LiC$_{5}$H$_{3}$O$_{4}$N$_{2}$·H$_{2}$O (space group P1); r2SCAN+rVV10 and r2SCAN; strongest infrared line 3119 cm-1; strongest infrared line's intensity 2037 km/mol; total infrared intensity 14046 km/mol; highest polar longitudinal frequency 3571 cm-1
SnGe$_{6}$Si (space group P$\bar{4}$2m); r2SCAN+rVV10; energy of formation 0.04 eV/atom
scandium aluminum nitride (ScAl$_{2}$N$_{3}$) (space group Amm2); PET-OMAD-S (machine-learned potential); bulk modulus 190 GPa
Cm InGa3N4(010) [wurtzite (11-20)] on Pm-3m SrTiO3(100); r2SCAN+rVV10 with HSE06 band edges; valence offset (film less substrate) 1.19 eV; conduction offset (film less substrate) 0.0426 eV
Pa-Cu compound PaCu$_{5}$ (space group F$\bar{4}$3m); r2SCAN shifted to the HSE06 gap; refractive index at long wavelengths 5.95; electronic permittivity 35.4; refractive index at 589 nm 4.23; onset of direct absorption at 1 per μm 0.82 eV; calculated onset above band gap 0.46 eV; onset of direct absorption at 10 per μm 0.99 eV
Cu2HgSiSeTe3 (space group Cm); r2SCAN+rVV10 (remark: doubtful: it includes the strain energy of another functional's geometry); energy of formation -0.17 eV/atom
Ta$_{2}$PdSe$_{2}$S$_{4}$ (space group C2/m), temperature: 300 K; r2SCAN+rVV10; cubic forces at classical thermal displacements percent of harmonic 16; four phonon percent of heat carrying phonons scattering 6; tunnelling percent of conductivity 1
barium strontium calcium telluride (Ba$_{2}$SrCaTe$_{4}$) (space group P2/m); GW (G0W0@r2SCAN); calculated band gap 2.97 eV
a-ZrO$_{2}$ covered by Ba$_{3}$Cd; r2SCAN with HSE06 band edges (remark: a learned potential made the glass; doubtful); hole barrier 4.375 eV
NaZn(CO$_{3}$)(OH) (space group Pc); r2SCAN; vibrational free energy (50 K) 116 meV/atom; vibrational free energy (100 K) 114 meV/atom; vibrational free energy (200 K) 105 meV/atom; vibrational free energy (298 K) 89 meV/atom; vibrational free energy (600 K) 10 meV/atom; vibrational free energy (1000 K) -143 meV/atom
gamma-tellurium dioxide (space group P2$_{1}$2$_{1}$2$_{1}$); r2SCAN; elastic constant (C44) 46.4 GPa; elastic constant (C55) 42.2 GPa; elastic constant (C66) 28.4 GPa
MgZnGa3 (space group P21/m); r2SCAN; energy of formation -0.01 eV/atom
Yb-Pd-Ga compound Yb$_{2}$Pd$_{3}$Ga$_{9}$ (space group C2/c); r2SCAN; resistivity times mean free path along worst axis 40.2 ×10⁻¹⁶ Ω m²
yttrium scandium oxide (YSc$_{3}$O$_{6}$) (space group P2$_{1}$/m), Zr atom occupying an Y lattice site (Zr$_{Y}$), under the most favorable growth conditions for the defect; r2SCAN with HSE06 band edges (remark: further charges may be stable); formation energy with Fermi level in mid gap -1.20 eV
lithium europium copper arsenide (LiEuCu$_{2}$As$_{2}$) (space group P$\bar{3}$m1); r2SCAN; shear modulus 44 GPa; Young's modulus 111 GPa
magnesium palladium silicide (Mg$_{3}$Pd$_{20}$Si$_{6}$) (space group Fm$\bar{3}$m); r2SCAN; absorption of a small sphere in water (400 to 700 nm) 23 μm²/μm³; absorption of a small sphere in water (700 to 1350 nm) 4.5 μm²/μm³
barium indium telluride (Ba$_{2}$InTe$_{4}$) (space group P2$_{1}$/m); PET-OMat-S (machine-learned potential); shear modulus (Hill average) 12.72 GPa; Young's modulus (Hill average) 32.22 GPa; Poisson's ratio (Hill average) 0.266; longitudinal speed of sound in a polycrystal 2.719 km/s; transverse speed of sound in a polycrystal 1.534 km/s; elastic Debye temperature 149.2 K
Pd(111) on Sc2O3(110) (bixbyite structure); r2SCAN+rVV10 with HSE06 band edges; electron barrier 2.95 eV
SrMg$_{2}$Sb$_{2}$(0001)/WSe$_{2}$(0001) junction; r2SCAN+rVV10; work of separation 0.342 J/m²; shortest distance across 3.02 Å; interface dipole 0.214 eV
Sr-Mg-Pd-Ga compound SrMgPd$_{2}$Ga$_{2}$ (space group P$\bar{3}$m1); r2SCAN; quadrupole coupling size (Mg) 6.34 MHz; highest NQR line (Mg) 1.90 MHz; field gradient Vzz (Pd) 2.57 ×10²¹ V/m²; field gradient's asymmetry (Pd) 0.00; quadrupole coupling size (Pd) 41.1 MHz; highest NQR line (Pd) 12.3 MHz
Mn$_{6}$SiGeC$_{2}$ (space group I$\bar{4}$2m), +3% (001) biaxial strain; PBEsol+DMFT; largest lasting moment of a d shell in the paramagnet 2.281 μB; largest instantaneous moment of a d shell 2.856 μB
Ta2Ni (space group P4/nmm); PBEsol; energy of formation -0.15 eV/atom
V-Ni compound VNi$_{2}$ (space group Cmcm); r2SCAN; elastic constant (C11) 290 GPa; elastic constant (C12) 187 GPa; elastic constant (C13) 200 GPa; elastic constant (C22) 303 GPa; elastic constant (C23) 176 GPa; elastic constant (C33) 286 GPa
C$_{7}$H$_{8}$ClN$_{3}$O$_{4}$ (space group Cc); r2SCAN+rVV10; bulk modulus 15 GPa
TlScSe2 (space group P63/mmc); r2SCAN+rVV10 shifted to the HSE06 gap; refractive index at long wavelengths 2.89; electronic permittivity 8.36; refractive index at 589 nm 3.22; birefringence at long wavelengths 0.131; birefringence at 589 nm 0.156; onset of direct absorption at 1 per μm 2.61 eV
Mn$_{6}$O$_{7}$F$_{5}$ (space group P1); HSE06; sizes of the largest moments within atomic spheres (Mn) 3.34 μB; sizes of the largest moments within atomic spheres (F) 0.10 μB
LiNiBO$_{3}$ (lithium nickel borate) (space group P$\bar{6}$), neutral Ni vacancy (V$_{Ni}$), Ni-rich conditions; r2SCAN+U; defect formation energy 4.36 eV
Pt-Ag-Zn compound Pt$_{2}$AgZn$_{3}$ (space group P4/mmm); r2SCAN; absorption of a small sphere in water (400 to 700 nm) 23 μm²/μm³; absorption of a small sphere in water (700 to 1350 nm) 4.3 μm²/μm³
Ni$_{5}$SiSb (space group P4/mmm); r2SCAN; electrons per atom (filled shells, Sb 5p) 3.6; band centre from the Fermi level (filled shells, Sb 5p) -5.35 eV
Fe-Co compound Fe$_{2}$Co$_{5}$ (space group C2/m); r2SCAN; shear modulus 113 GPa; Young's modulus 285 GPa; Poisson ratio 0.26; density 8.59 g/cm³; hydrostatic bulk modulus 200 GPa; universal anisotropy index 0.78
calcium ruthenium silicide (CaRuSi) (space group P4/nmm); r2SCAN; volume 20.0 Å³/atom
Ta5RuGe2 (space group P-4m2); r2SCAN+D3(BJ)-ATM; energy of formation -0.30 eV/atom